Simulation summary

According to r2SCAN, InLa4Si3 (Pmm2) has a volume of the unit cell of 221.9 Å³ and a number of formula units Z of 1.

At the r2SCAN level, Ta5W (P4/mmm) shows a unit-cell volume of 105.8 Å³, a number of formula units Z of 1 and a volume per atom of 17.63 Å³.